First-principles data

Calculations on triclinic Cu₂Te₂Se (P1̄) with r2SCAN meta-GGA yield a crystallographic density D_x of 6.28 g/cc, an E_compound − E_competing phases of 105 meV/atom, a cohesive energy of the solid of 2.98 eV/atom and a density of states at the Fermi level of 0.22 per eV per atom.
Calculations on the tetragonal americium(III) oxychloride(100) surface (P4/nmm) (9.9-Å-thick slab) with DFT (PBEsol) yield a total magnetic moment per atom of 2.00 μB per atom.
Calculations on I-42d ZnSnAs2(100) on I-42d MgGeAs2(001) with r2SCAN+rVV10 (remark: not checked against measurements) yield a valence band discontinuity ΔE_v (positive if higher in ZnSnAs₂) of 0.31 eV and a conduction band discontinuity ΔE_c (positive if higher in ZnSnAs₂) of -0.63 eV.
Calculations on NaSiB3 (R-3m) with r2SCAN+rVV10 yield a crystallographic density D_x of 2.36 g/cc, an E_compound − E_competing phases of -58 meV/atom and a cohesive energy of the solid of 5.12 eV/atom.
Calculations on tetragonal Ba₂Li₃Se₂Te₂ (I4/mmm) with HSE06 hybrid DFT (remark: doubtful: it includes the strain energy of another functional's geometry) yield a formation energy from the elements of -1.37 eV/atom.
Calculations on Heusler Co₂ZrSn (Fm3̄m) with r2SCAN meta-GGA yield a formation energy from the elements of -0.40 eV/atom.
Calculations on trigonal NaGaPH (P3m1) with r2SCAN with spin–orbit coupling yield an electronic band gap at the r2SCAN+SOC level of 2.22 eV.
With r2SCAN meta-GGA, we obtain for tetragonal CaCuO₂ (P4/mmm) (remark: The state that began with all its spins parallel has lost its moments, and lies 39 meV per spin above this order in r2SCAN, which is far less than parallel spins do in the model. So its spins don't follow the model, and none of these values can be relied on) a Néel temperature of 246 K, a magnetic ordering temperature in the mean-field approximation of 390 K, a θ_CW of -364 K, a magnon bandwidth W of 597 meV, a maximum magnon velocity of 170 km/s and a slowest magnon speed of 38 km/s.
Calculations on the CaMoO₄ (001) (scheelite structure)/Co (0001) interface with r2SCAN+rVV10 (remark: this method failed a lab check: a work of adhesion's change between two substrates) yield an interfacial cleavage energy of 0.950 J m-2, a work of adhesion (lesser of the work of separation and twice the metal surface energy) of 0.955 J m-2 and a Young's contact angle of 129 °.
Calculations on orthorhombic Co₄Al₃Ge (Pmmm) (under uniaxial strain of -1% in the [001] direction) with PET-OMat-S (machine-learned potential) yield a strain energy of 0.526 meV/atom and a uniaxial tensile stress (negative in compression) of -1.418 GPa.
Calculations on orthorhombic Y₄PSb₃ (Cmmm) with DFT (PBEsol) yield a near-Fermi-level density of states (DOS, window half-width ≈ 0.2 eV) of 0.152 states/eV per atom.
With DD-RSH-CAM, we obtain for As replacing Se (As_Se) in orthorhombic tetraindium triselenide (Pnnm) (4g site at (0.35, 0.1, 0)) an acceptor ionization energy (0/-) of 0.00 eV and a (0/-) charge transition level below the CBM of 0.59 eV.
With r2SCAN+rVV10, we obtain for monoclinic C₇H₁₄AgF₃O₃S₄Si (P2₁) a stiffness coefficient c11 of 19.7 GPa, a stiffness coefficient c12 of 8.5 GPa, a stiffness coefficient c13 of 6.1 GPa, a stiffness coefficient c22 of 21.5 GPa, a stiffness coefficient c23 of 9.6 GPa and a stiffness coefficient c33 of 14.8 GPa.
Calculations on orthorhombic TaRh₂Co (Ama2) with DFT (PBEsol) yield a frequency of the lowest Γ-point optical mode (negative values denote imaginary frequencies) of 96.95 cm^-1.
With r2SCAN+rVV10, we obtain for tetragonal La₂Sc₂Bi₂P (I4/mmm) a La 5d PDOS at E_F (states/eV/La atom) of 1.13, a La 4f PDOS at E_F (states/eV/La atom) of 0.14, a Sc 3d PDOS at E_F (states/eV/Sc atom) of 1.09, a Bi 6s PDOS at E_F (states/eV/Bi atom) of 0.014, a Bi 6p PDOS at E_F (states/eV/Bi atom) of 0.12 and a P 3p PDOS at E_F (states/eV/P atom) of 0.12.
With r2SCAN meta-GGA, we obtain for tetragonal RbKH₂Cl₄ (I422) a conduction-band effective mass parallel to the ab plane of 0.45 m_0 and an electron effective mass along [001] of 0.43 m_0.